Computed values

Calculations on MgPo (F-43m) with derived from AMSET without the carriers' screening of phonons (r2SCAN's bands fitted to HSE06's, with spin-orbit coupling), and from the phonons' Boltzmann equation (r2SCAN+rVV10) yield an n-type zT_max at 900 K with κ_lat extrapolated from 300 K of 0.2.